DFT results

At the r2SCAN+rVV10 level, RhPS₄ (space group P-1) (at 600 kelvin) shows a lattice thermal conductivity of 4.0 W/(m K), an isotopically pure lattice thermal conductivity of 4.0 W/(m K), a lattice thermal conductivity in 100 nm grains of 3.0 W/(m K), a lattice thermal diffusivity of 2.2 mm²/s, an isochoric heat capacity of 1.84 MJ/(m³ K) and a heat capacity weighted anharmonic linewidth percent of frequency of 2.6. According to r2SCAN+rVV10, C₁₆H₁₇NO₂ (space group P-1) has a hole mass (at 20° from [011]) of 20 m_e and a hole mass (at 16° from [01−1]) of 41 m_e. According to r2SCAN meta-GGA, tetragonal CuBa₂Tl₂O₆ has an elastic constant (C11) of 138 GPa, an elastic constant (C12) of 52.4 GPa, an elastic constant (C13) of 58.1 GPa, an elastic constant (C33) of 131 GPa, an elastic constant (C44) of 39.8 GPa and an elastic constant (C66) of 48.1 GPa. At the r2SCAN+U shifted to the HSE06 gap level, RhGaNiO₄ (space group P4₁22) shows a refractive index at 589 nm (across c) of 2.29 and a refractive index at 589 nm (along c) of 2.31.